crystal & symmetry & system & method & work function [eV] \\
\hline
N2 Sc1 Zr1 & #166 & (10-14)-oriented surface & r²SCAN & 2.05 \\
HfZn & Pm-3m & (310) surface & r²SCAN & 3.96 \\
Ba3CaIr2O9 & C2/c & (001) surface, ending in half a plane of BaO3 over Ir, BaO3, Ca, BaO3, Ir, BaO3 and Ir & r²SCAN & 3.94 \\
Ni3 Pd1 & #123 & (1 1 0)-oriented surface, film thickness 5.5 Å & r²SCAN & 4.87 \\
Na1 P2 S6 Yb1 & #2 & (1 0 0)-oriented surface, outermost layer Na, subsurface S & r2SCAN+rVV10 & 3.38 \\
TaCo2B2 & I4/mmm & (110) surface, no spin & r²SCAN & 4.33 \\
O21 Ru6 Sr7 & #146 & (01-12)-oriented surface, outermost layer SrO (out of SrO2), subsurface O (out of SrO2) and Ru & r²SCAN & 3.77 \\
double perovskite Ca2FeReO6 & - & (0 0 1)-oriented surface, outermost layer 2 O, subsurface FeRe & r²SCAN & 5.07 \\